Calculated properties

DFT-r2SCAN gives hexagonal ScZr (P-6m2, No. 187) a magnetic moment per formula unit of 0.29 μB.
DFT-r2SCAN predicts that hexagonal PrNi4B (P6/mmm, No. 191) (remark: 4f moments left out) has a magnetic moment of 0.00 μB per formula unit.
WC gives orthorhombic BaPbRu2O6 (Imm2, No. 44) (remark: another spin order may be lower) a net moment per formula unit of 3.53 μB.
DFT-r2SCAN predicts that MoInO4 (Cmmm) has a magnetic moment per formula unit of 1.00 μB.
LAK gives KBe4P3 (P4/mmm) a magnetic moment of 0.00 μB/formula unit.
r2SCAN+rVV10 gives tetragonal CaZnSn2As4 (I-4, No. 82) a magnetic moment of 0.00 μB per formula unit.
DFT-PBEsol predicts that orthorhombic MnFePtNi (Pmmm, No. 47) has a net magnetic moment of 0.00 μB/formula unit.
DFT-r2SCAN predicts that AuI2 (C2/c) has a magnetic moment per formula unit of 0.00 μB.
r2SCAN+rVV10 gives hexagonal LiBaSb (P63/mmc, No. 194) a magnetic moment of 0.00 μB per formula unit.
DFT-HSE06 predicts that Mg2Cd3SeS4 (I-4m2) has a total magnetic moment per formula unit of 0.00 μ_B.
DFT-PBE predicts that monoclinic Cs2BaVBr6 (P21/c, No. 14) has a total spin moment of 0.00 μB/formula unit.
r2SCAN+U gives AgCoTeO6 (Cc) a total spin moment of 0.00 μB/formula unit.